Computed values

Ba2TaS4 (barium tantalum sulfide) (space group I4/mmm, no. 139) by r²SCAN+rVV10 → mean net atomic charge of Ba from Bader analysis 1.50 e, mean net atomic charge of Ta from Bader analysis 2.03 e, mean net atomic charge of S from Bader analysis -1.26 e
C22H23ClN2O3 (space group P1, no. 1) by r²SCAN with spin–orbit coupling → Eg (r2SCAN+SOC) 3.13 eV